Computed values

HSEsol predicts that Mg₇PbAg₁₆Ge₈Se₃₂ (P1, No. 1) has a cell volume V of 1624 Å³ and a number of formula units Z of 1. r2SCAN+D3(BJ) gives GaAlAs₂ (P4/mmm, No. 123) a conventional cell volume of 73.25 Å³, a number of atoms in the cell of 4 and a volume per atom of 18.31 Å³. PBEsol gives CaAl2Si2-type Cd₂BaAs₂ (P3̄m1, No. 164) a cell volume (Z = 1) of 133.6 Å³. PET-OMAD-S (machine-learned potential) gives InS (Pnnm, No. 58) a volume of the conventional unit cell (Z = 4) of 184.5 Å³. r2SCAN predicts that RuNb₂B₂ (P4/mnc, No. 128) has a unit cell volume (Z = 4) of 237.2 Å³. HSE06 predicts that ZrKCs₂OF₅ (I4mm, No. 107) has a cell volume of 411.7 Å³, a number of formula units Z of 2 and a volume per atom of 20.59 Å³. revPBE predicts that Pt₂CoFe (Fm3̄m, No. 225) (remark: not the ground state) has a cell volume V (16 atoms) of 229.8 Å³. PET-OMat-S+D3(BJ) (machine-learned potential) predicts that delafossite InAgO₂ (R3̄m, No. 166) has a unit-cell volume (hexagonal axes, Z = 3) of 179.9 Å³.